Computed values

crystal & symmetry & method & remark & result \\
\hline
Ni$_{6}$AlCu & #12 & N12 & another spin order may be lower & total magnetic moment 1.22 μB per formula unit \\
VSn$_{3}$S$_{7}$Te & #160 & DFT (PBE) & another spin order may be lower & net magnetic moment per f.u. 0.99 Bohr magnetons \\
BiGa$_{15}$Te$_{8}$Se$_{32}$ & #82 & HSEsol & - & magnetic moment 0.00 μB/formula unit \\
YTh3 & C2/m & DFT (r2SCAN) & - & net magnetic moment per f.u. 0.00 Bohr magnetons \\